Computed values

* orthorhombic ordered FeGa0.25Al0.75 [No. 47]: DFT-PBEsol maximum spin polarization of the phonon-limited current over all directions 0.00 %, abs(mean current spin polarization), e–ph scattering only 0.00 %, ρ_ph(300 K) along the most conductive axis 33.08 μΩ·cm